We ran r2SCAN+rVV10 on TlSO2Cl in P21 and found that its unit-cell volume (Z = 2) is 229.6 Å³. When rhombohedral GaGd₂Ir₃ in No. 166 is calculated with hybrid DFT (HSE06), the cell volume V (hexagonal axes) is 324.3 Å³ and the number of formula units Z is 3. We ran PBE+D3(BJ) on trigonal Al₂InP₃ in No. 156 and found that its unit cell volume (6 atoms) is 131.5 Å³. We ran DFT-LDA on hexagonal AgMgP in No. 189 and found that its volume of the unit cell (Z = 3) is 151.0 Å³ and its volume per atom is 16.78 Å³.